First-principles data

[G0W0 from r2SCAN] Ag4CsKSeTe2 [C2/m], start: r²SCAN: min. Eg^dir (G0W0, r2SCAN start) = 0.69 eV, minimum direct gap minus fundamental gap from G0W0 on top of r2SCAN = 0.00 eV